Computed values

Calculations on Sc4AgAu2Ga (R-3m, rhombohedral) with r2SCAN (remark: metallic, and in good metals electrons carry most of the heat) yield a bulk-to-shear modulus ratio of 2.68, a longitudinal sound velocity of 4.34 km/s, a transverse speed of sound of 2.17 km/s, a Debye-averaged speed of sound of 2.43 km/s, a Debye characteristic temperature of 270 K and a κ_min of 0.67 W/mK.

With r2SCAN, we obtain for an IrSbP(010) slab (P2_1/c, monoclinic) (12.3 Å film) a conduction band minimum below the vacuum level of 4.8 eV.

With r2SCAN, we obtain for AgTeO4 (P2_1/c, monoclinic) (at 600 K) a lattice thermal conductivity of 6.3 W/mK, a kL (no isotope scattering) of 6.4 W/mK, a lattice thermal conductivity κL for 100 nm grains of 4.7 W/mK, a lattice contribution to the thermal diffusivity of 2.0 mm²/s, a CV of 3.23 MJ/(m³ K) and an anharmonic phonon line width in % of frequency (heat-capacity-weighted average) of 2.5.

With r²SCAN+rVV10, we obtain for CsRb3Ag2Sb2 (Pm) a G of 7.3 GPa, an E of 19.4 GPa, a Poisson's coefficient ν of 0.32, a crystallographic density Dx of 4.65 g/cm^3, a bulk modulus of 18.2 GPa and an elastic anisotropy (universal index) of 2.7.

With HSE06, we obtain for C5H8N2O (P-1) a calculated lowest direct bandgap of 6.52 eV and a calculated band gap with SOC of 6.50 eV.

With r2SCAN, we obtain for Ni3Ga2Ge (P-62m) a formation energy from the elements of -0.2 eV atom⁻¹.

With r²SCAN+rVV10, we obtain for Ta6W (R-3, rhombohedral) a K0 of 221 GPa.

With r2SCAN, we obtain for SrAg2InS4 (I-42m, tetragonal) a daylight transmittance of a 10 nm film of 75 %, an energy width ΔE of the hyperbolic window of 0.66 eV and a ⟨ε2^inter⟩ (800–2500 nm) of 1.0.

Calculations on HfNbRu2 (P4/mmm, tetragonal) with r2SCAN yield a real part ε1 of the complex permittivity for 633 nm light of 15 and an optical dielectric constant (imaginary part, 633 nm) of 23.

With r2SCAN, we obtain for Ca3Ga4O9 (Cmm2) a highest linear electro-optical (Pockels) coefficient of 1.01 pm/V, a maximum n³r of 5.98 pm/V and a largest n³r divided by the dielectric constant along the field of 0.73 pm/V.

With r²SCAN+SOC, we obtain for Ba3CaRu2O9 (P6_3/mmc, hexagonal) a MAE of 0.14 meV per magnetic atom.

With r2SCAN, we obtain for HfCoIn5 (P4/mmm, tetragonal) a plasma frequency ωp of 4.53 eV, a root-mean-square Fermi velocity of 6.46 ×10⁵ m/s, a resistivity–mean free path product (ρλ) of 16.3 ×10⁻¹⁶ Ω m², a min. plasma freq. of 3.04 eV, an ωp,max of 5.11 eV and a resistivity × MFP along the best axis of 13.1 ×10⁻¹⁶ Ω m².

Calculations on ITZO glass (Zn:Sn:In = 64:31:5) with r²SCAN+rVV10 (remark: a learned potential made the glass) yield a mass density ρm of 6.10 g/cm^3.

Calculations on an AuCuSn2(11-20) slab (R-3, rhombohedral) (11.0 Å film) with HSE06 (remark: doubtful: it includes the strain energy of another functional's geometry) yield a surface energy σ of 0.7 J/m^2.

Calculations on ErVO4 (I41/a) with r2SCAN yield an average Er Bader charge of 2.29 e, an average V Bader charge of 2.31 e and an average O Bader charge of -1.15 e.

Calculations on KAgVBr6 (C2) with r²SCAN+U+rVV10 yield an electron density-of-states effective mass of 9.4 m0, a 300 K effective density of conduction-band states NC of 7.2e+20 per cm³, a ΔE to next CB (same spin) of 0.75 eV, a hole mass of 4.1 m0, a valence band DOS mass of 4.1 m0 and a 300 K effective density of valence-band states NV of 2.1e+20 per cm³.